First-principles data

crystal	symmetry	theory	unit cell volume (hexagonal axes, Z = 3) [Å³]
WP8O12	R-3m	DFT (r2SCAN)	900.3